* Y3Rh2Sn, (101) film, about 10 Å thick (on the ordered crystal's own axes), with Co for the outermost Rh: PBEsol average nearest-neighbour interatomic distance 2.787 angstrom, height difference Δz between the highest and lowest atoms 8.007 angstrom, minimum distance d_min from a substitution site to any atom in the rest of the slab 2.582 angstrom
* TaO2I in Cmcm, no. 63, 2D sheet, layer count 2: HSE06+D3 average nearest-neighbour interatomic distance 2.203 angstrom, height difference Δz between the highest and lowest atoms 18.05 angstrom, average interlayer distance d 10.74 angstrom
* half-Heusler MgPtSb in F-43m, +1% biaxial strain in the (110) plane, other dimensions held: r2SCAN average nearest-neighbour interatomic distance 2.739 angstrom, minimum first-shell distance around Sb 2.739 angstrom, longest center-to-vertex distance in the Sb coordination polyhedron 2.747 angstrom
* CuAgSeO4 in I-4, no. 82, lattice fixed to that of AgCuSO4: r2SCAN average nearest-neighbour interatomic distance 1.820 angstrom, mean Se-site bond distance (CN = 4) 1.675 angstrom